DFT results

compound, symmetry, functional, computed energy band gap [eV]
Li₆AsO₅I, "F4̄3m, #216", r2SCAN+D3(BJ)-ATM, 4.42